Computed values

HfTa2Te6 (C2/m) / r²SCAN+rVV10, harmonic / ratio of upper to lower edge energy of the lowest-energy phonon gap with the r2SCAN meta-GGA (taken as 1 if gapless) 1.11 / phonon zero-point energy computed with the r2SCAN functional 21.0 meV/atom / entropy of lattice vibrations at 298 K at the r2SCAN level 393.3 J/(mol K)
SiO2 (R-3c) / r²SCAN, harmonic / ratio of upper to lower edge energy of the lowest-energy phonon gap with the r2SCAN meta-GGA (taken as 1 if gapless) 1.26 / phonon zero-point energy computed with the r2SCAN functional 105.6 meV/atom / entropy of lattice vibrations at 298 K at the r2SCAN level 38.7 J/(mol K) [measured: SiO2 (quartz, P3121): standard entropy 41.84 J/(mol K) (298.15 K)]
LiErS2 (No. 166), element: Li / r²SCAN, harmonic / ratio of upper to lower edge energy of the lowest-energy phonon gap with the r2SCAN meta-GGA (taken as 1 if gapless) 1 / phonon zero-point energy computed with the r2SCAN functional 35.9 meV/atom / entropy of lattice vibrations at 298 K at the r2SCAN level 121.2 J/(mol K) / r2SCAN Li-projected mean phonon frequency ⟨ω⟩ 197 cm-1 / r²SCAN average force constant of lithium 16.9 N/m / RMS displacement of Li along one axis at 0 K (r2SCAN) 0.1148 Å
Sr4As2O (I4/mmm), element: O / r²SCAN, harmonic / ratio of upper to lower edge energy of the lowest-energy phonon gap with the r2SCAN meta-GGA (taken as 1 if gapless) 1.44 / phonon zero-point energy computed with the r2SCAN functional 25.9 meV/atom / entropy of lattice vibrations at 298 K at the r2SCAN level 283.5 J/(mol K) / r2SCAN O-projected mean phonon frequency ⟨ω⟩ 306 cm-1 / r²SCAN average force constant of oxygen 108 N/m